First-principles data

Compound & Space group & System & Functional & Remark & Result & experimental value \\
\hline
ScMg2Al & Pmmm & - & r2SCAN, quasi-harmonic to first order, at constant pressure, with the electrons' part, if any & - & r2SCAN-calculated heat capacity Cp at 300 K 94.8 J/(mol K) & - \\
SrMn$_2$PN$_2$ & P2$_1$ & - & r²SCAN & - & E_above_hull 269 meV/atom; atomisation energy per atom 4.18 eV/atom; total density of states (TDOS) at E$_F$ 0.18 per eV per atom; unrenormalized Sommerfeld coefficient γ$_0$ 2.58 mJ/(mol K²); volumetric mass density 4.01 g/cm3 & - \\
ordered Sn$_{0.5}$Ge$_{0.5}$Sb & R$\bar{3}$m & - & r2SCAN+rVV10 & - & E_above_hull 107 meV/atom; atomisation energy per atom 3.18 eV/atom; total density of states (TDOS) at E$_F$ 0.43 per eV per atom; unrenormalized Sommerfeld coefficient γ$_0$ 2.00 mJ/(mol K²); volumetric mass density 6.93 g/cm3; heat of formation with spin-orbit effects included 0.100 eV/atom & - \\
HgTe & F-43m & - & r²SCAN & - & overall Grueneisen parameter (T = 300 K) 0.720; constant-pressure heat capacity at 300 K 49.28 J/(mol K); absolute entropy at 298.15 K 108.78 J/(mol K) & Grüneisen parameter = -1.2 (zincblende, low-temperature limit, from thermal expansion), heat capacity = 53.8 J/(mol K) (300 K), standard entropy = 27 cal/(mol K) (298 K) \\
LaZrGe & I4/mmm & - & r²SCAN & - & E_above_hull 38 meV/atom; atomisation energy per atom 5.25 eV/atom; total density of states (TDOS) at E$_F$ 0.61 per eV per atom; unrenormalized Sommerfeld coefficient γ$_0$ 4.32 mJ/(mol K²); volumetric mass density 6.44 g/cm3 & - \\
alpha-La$_2$WO$_6$ & - & - & r²SCAN & - & entropy of lattice vibrations at 50 K 19.8 J/(mol K); entropy of lattice vibrations at 100 K 61.2 J/(mol K); entropy of lattice vibrations at 200 K 141.3 J/(mol K); entropy of lattice vibrations at 298 K 206.1 J/(mol K); entropy of lattice vibrations at 600 K 342.9 J/(mol K); entropy of lattice vibrations at 1000 K 452.7 J/(mol K) & La2WO6 (phase not stated): standard entropy = 192 J/(mol K) \\
SrFeIrO$_6$ & P312 & - & r2SCAN+U & - & entropy of lattice vibrations at 50 K 17.1 J/(mol K); entropy of lattice vibrations at 100 K 54.0 J/(mol K); entropy of lattice vibrations at 200 K 127.8 J/(mol K); entropy of lattice vibrations at 298 K 189.9 J/(mol K); entropy of lattice vibrations at 600 K 325.8 J/(mol K); entropy of lattice vibrations at 1000 K 434.7 J/(mol K) & - \\
Mn$_3$Ga & P6$_3$/mmc & - & PBEsol+DMFT & not the ground state & electronic specific heat coefficient 81.36 mJ/(mol K²) & Mn3Ga (tetragonal DO22, I4/mmm): Sommerfeld coefficient = 19 mJ/(mol K²) (polycrystal, fit below 5 K, low-temperature specific heat) \\
TaMoSb & P4/nmm & - & r2SCAN+rVV10 & - & E_above_hull 106 meV/atom; atomisation energy per atom 5.80 eV/atom; total density of states (TDOS) at E$_F$ 0.56 per eV per atom; unrenormalized Sommerfeld coefficient γ$_0$ 3.96 mJ/(mol K²); volumetric mass density 11.17 g/cm3; heat of formation with spin-orbit effects included -0.090 eV/atom & - \\
ZrCuSn$_2$ & P4/nmm & - & r²SCAN & - & E_above_hull 0.0 meV/atom; atomisation energy per atom 4.36 eV/atom; total density of states (TDOS) at E$_F$ 0.49 per eV per atom; unrenormalized Sommerfeld coefficient γ$_0$ 4.60 mJ/(mol K²); volumetric mass density 8.11 g/cm3; heat of formation with spin-orbit effects included -0.332 eV/atom & - \\
BaScMgPt2 & I-4m2 & - & r²SCAN & - & E_above_hull 42 meV/atom; atomisation energy per atom 4.76 eV/atom; total density of states (TDOS) at E$_F$ 0.44 per eV per atom; unrenormalized Sommerfeld coefficient γ$_0$ 5.25 mJ/(mol K²); volumetric mass density 8.44 g/cm3; heat of formation with spin-orbit effects included -0.909 eV/atom & - \\
VSn2PtS8 & P2/m & -2.4% uniaxial strain along [100] & PBEsol+DMFT & - & electronic specific heat coefficient 25.49 mJ/(mol K²) & - \\
Mg$_2$FeTeO$_6$ & P1 & - & r2SCAN+U & - & entropy of lattice vibrations at 50 K 6 J/(mol K); entropy of lattice vibrations at 100 K 30 J/(mol K); entropy of lattice vibrations at 200 K 98 J/(mol K); entropy of lattice vibrations at 298 K 163 J/(mol K); entropy of lattice vibrations at 600 K 310 J/(mol K); entropy of lattice vibrations at 1000 K 431 J/(mol K) & - \\
V$_5$W$_4$Fe & P4/mmm & - & r²SCAN & - & E_above_hull 21 meV/atom; atomisation energy per atom 6.06 eV/atom; total density of states (TDOS) at E$_F$ 0.55 per eV per atom; unrenormalized Sommerfeld coefficient γ$_0$ 13.0 mJ/(mol K²); volumetric mass density 12.31 g/cm3; heat of formation with spin-orbit effects included -0.063 eV/atom & - \\
Ti$_2$CrGa & P4/mmm & - & r²SCAN & - & E_above_hull 66 meV/atom; atomisation energy per atom 4.20 eV/atom; total density of states (TDOS) at E$_F$ 0.39 per eV per atom; unrenormalized Sommerfeld coefficient γ$_0$ 3.68 mJ/(mol K²); volumetric mass density 6.09 g/cm3 & - \\
GaWMoO$_6$ & Pc & - & r2SCAN+U & - & entropy of lattice vibrations at 50 K 7.2 J/(mol K); entropy of lattice vibrations at 100 K 32.4 J/(mol K); entropy of lattice vibrations at 200 K 97.2 J/(mol K); entropy of lattice vibrations at 298 K 155.7 J/(mol K); entropy of lattice vibrations at 600 K 288.0 J/(mol K); entropy of lattice vibrations at 1000 K 396.9 J/(mol K) & - \\